First-principles data

1. N$_6$Na$_3$NbNp$_2$ (space group P$\bar{1}$): r²SCAN shifted to the HSE06 gap long-wavelength refractive index 3.34, high-frequency dielectric constant ε$_∞$ 11.2, real refractive index (589 nm) 2.82, optical anisotropy Δn in the long-wavelength limit 1.583, double refraction for 589 nm light 0.851, direct absorption edge (α = 1 μm⁻¹) 1.03 eV
2. La2AgAl7 (space group P4mm): r2SCAN meta-GGA number of electrons in occupied 5d states per La atom 2.3, E$_F$-referenced center of mass of the occupied La 5d partial DOS -2.43 eV, number of electrons in occupied 4f states per La atom 0.2, E$_F$-referenced center of mass of the occupied La 4f partial DOS -1.60 eV, number of electrons in occupied 4d states per Ag atom 9.7, E$_F$-referenced center of mass of the occupied Ag 4d partial DOS -6.05 eV
3. magnesium boron nitride (space group P4/mmm), Mg self-interstitial, at the chemical potential limit most favorable to the defect: r²SCAN with HSE06 band edges (remark: further charges may be stable) energy of defect formation with the Fermi level at the gap centre 3.63 eV
4. CrO$_5$P (space group P$\bar{1}$): r²SCAN+U 11 component of the elastic stiffness tensor in Voigt notation 129 GPa, 12 component of the elastic stiffness tensor in Voigt notation 67.3 GPa, 13 component of the elastic stiffness tensor in Voigt notation 33.7 GPa, 22 component of the elastic stiffness tensor in Voigt notation 120 GPa, 23 component of the elastic stiffness tensor in Voigt notation 24.1 GPa, 33 component of the elastic stiffness tensor in Voigt notation 74.8 GPa
5. GeHf$_2$O$_8$Zr (space group C222): DFT-LDA atomic volume 13 A^3/atom
6. Al$_7$Cu$_2$Sr$_3$ (space group R$\bar{3}$m): r2SCAN meta-GGA absorption cross section per unit volume of a small sphere in water from 400 to 700 nm 17 μm²/μm³, absorption cross section per unit volume of a small sphere in water from 700 to 1350 nm 5.0 μm²/μm³
7. S$_2$SbSc$_4$ (space group Cmcm): DFT (PBEsol) DOS near E$_F$ (about ±0.4 eV) 0.587 states/eV per atom, modulus of rigidity (Hill average) 45.68 GPa, aggregate Young's modulus Y (VRH) 117.9 GPa, Poisson's ratio (Hill) 0.290, isotropic aggregate V$_P$ 5.930 km/s, v$_t$ (polycrystal) 3.223 km/s
8. Hf$_4$PtS$_6$Se$_4$ (space group P3m1): rVV10 calculated smallest valence-to-conduction band gap at the same k-point 1.036 eV
9. Ba$_3$Nb$_2$O$_9$Y (space group P$\bar{3}$m1): r2SCAN meta-GGA number of electrons in occupied 2p states per O atom 5.0, E$_F$-referenced center of mass of the occupied O 2p partial DOS -5.22 eV
10. CaO$_4$Ti$_2$ (space group Cmcm), 600 K: r²SCAN+U κ$_L$ 5.8 W/(m·K), isotope-pure lattice thermal conductivity (LTC) 5.8 W/(m·K), κ$_L$ at 100 nm grain size 4.7 W/(m·K), lattice thermal diffusivity α$_L$ 1.6 mm²/s, constant-volume volumetric heat capacity ρc_v 3.50 MJ/(m³ K), mode-heat-capacity-weighted average anharmonic linewidth as a percentage of frequency 3.2
11. Ca$_2$O$_6$SrW (space group R$\bar{3}$): r2SCAN meta-GGA valence-band hole effective mass within the ab plane 3.5 m0, hole effective mass along [001] 4.1 m0
12. Ga$_4$HfSe$_6$ (space group R$\bar{3}$m): r²SCAN+D4 bulk modulus B$_0$ 30 GPa